When VPdCuO6 in P2_12_12 is calculated with r2SCAN, the cell volume is 179.1 Å³ and the number of formula units Z is 2.

When 2H-GaP is calculated with OFR2, the conventional cell volume (Z = 2) is 80.11 Å³.

We ran r2SCAN on Ga2AlNP2 in Imm2 and found that its volume of the unit cell (Z = 2) is 202.6 Å³ and its volume per atom is 16.88 Å³.

When Ni5IrWTa in Amm2 is calculated with HSE06, the cell volume is 196.5 Å³ and the number of atoms in the cell is 16.

When SmAlO3 in Pnma is calculated with PBE0, the volume of the unit cell is 208.4 Å³ and the number of formula units Z is 4.

We ran r2SCAN+U on V2Sr7O11 in I4/mmm and found that its cell volume (Z = 2) is 579.2 Å³.

We ran LDA on A15 PtNb3 in Pm-3n and found that its unit cell volume (Z = 2) is 131.8 Å³ and its volume per atom is 16.48 Å³.

We ran r2SCAN on Pd4Mo3 in R-3 and found that its cell volume V (hexagonal axes, 42 atoms) is 636.3 Å³.

When C10H12N2O6SZn in C2/c is calculated with r2SCAN+rVV10, the volume of the unit cell (Z = 4) is 1228 Å³.

When TaCo2Sb2 in P-3m1 is calculated with r2SCAN, the cell volume is 105.7 Å³ and the number of atoms in the cell is 5.

We ran HSEsol on alpha-B2O3 in P3_121 and found that its conventional cell volume (Z = 3) is 134.6 Å³.

We ran PET-OMat-S (machine-learned potential) on SiSn in P3m1 and found that its unit cell volume is 166.7 Å³ and its number of formula units Z is 3.

When zinc-blende CuO is calculated with PBEsol, the volume of the conventional unit cell (8 atoms) is 89.46 Å³.

When FeTlSe2 in C2/m is calculated with HSE06 (remark: not the ground state; doubtful: it relaxed to a cell whose proportions differ from the given one's by over 8%), the unit cell volume is 420.0 Å³, the number of formula units Z is 4 and the volume per atom is 26.25 Å³.

When Sn2Cr3Se6 in C2/m is calculated with r2SCAN, the unit cell volume is 511.3 Å³ and the number of atoms in the cell is 22.

When TaAgS3 in Cmcm is calculated with PET-OMat-S (machine-learned potential), the volume of the unit cell is 377.1 Å³ and the number of atoms in the cell is 20.

When Au3Y in Pmmn is calculated with PET-OMATPES (a learned potential that was trained on r2SCAN), at its own relaxed structure and not DFT's, the unit cell volume is 159.0 Å³ and the number of formula units Z is 2.

We ran LDA on WIr3 in Pm-3m and found that its cell volume (4 atoms) is 56.15 Å³.

When Ca3Si2As4 in P2_1/c is calculated with HSE06, the volume of the unit cell is 858.2 Å³ and the number of formula units Z is 4.

We ran PBEsol on AlSc2N3 in Immm and found that its unit cell volume is 123.5 Å³, its number of atoms in the cell is 12 and its volume per atom is 10.29 Å³.

When RbB3S5 in P1 is calculated with PBEsol, the unit-cell volume (Z = 1) is 194.0 Å³.

We ran SevenNet-0 (machine-learned potential) on rutile TiO2 in P4_2/mnm and found that its cell volume V is 64.21 Å³ and its number of formula units Z is 2.

When ordered Pd2Si0.5Ge0.5 in Imma is calculated with vdW-DF3-opt2, the cell volume V is 362.3 Å³ and the number of atoms in the cell is 24.

When ZnCaSr2 in Imm2 is calculated with r2SCAN, the volume of the unit cell (Z = 2) is 313.8 Å³.